DFT results

At the r²SCAN level, RbHgBi (P4/nmm) shows a volume of the conventional unit cell of 224.3 Å³, a number of atoms in the cell of 6 and a volume per atom of 37.39 Å³.
According to r²SCAN, hexagonal-diamond germanium (P63/mmc) has a volume of the conventional unit cell (4 atoms) of 91.26 Å³.